DFT results

Calculations on tetragonal Ra2Mg in I4/mmm, No. 139 with DFT-r2SCAN yield a net magnetic moment per f.u. of 0.00 μ_B.
With r2SCAN+U, we obtain for cubic Mg6TiO8 in Fm-3m, No. 225 a total spin moment per formula unit of 0.00 μB.
With r2SCANh, we obtain for triclinic Li12Zr4Nb4Te7SeO48 in P1, No. 1 a magnetic moment per formula unit of 0.00 μB.
With revPBE, we obtain for cubic Fe2CoNi in Fm-3m, No. 225 a total spin moment per formula unit of 7.94 μB.
Calculations on tetragonal Ba2SrInO in P4/mmm, No. 123 with r2SCAN+rVV10 yield a net magnetic moment of 0.00 μB/formula unit.
With r2SCAN+rVV10, we obtain for Heusler Rh2MnSn in Fm-3m, No. 225 a net magnetic moment per f.u. of 5.02 μ_B.
With DFT-PBE, we obtain for rhombohedral manganese dichloride (MnCl2) in R-3m, No. 166 a magnetic moment per formula unit of 0.00 μB.
With r2SCAN+rVV10, we obtain for rhombohedral PtTe in R-3m, No. 166 a magnetic moment per formula unit of 0.00 μB.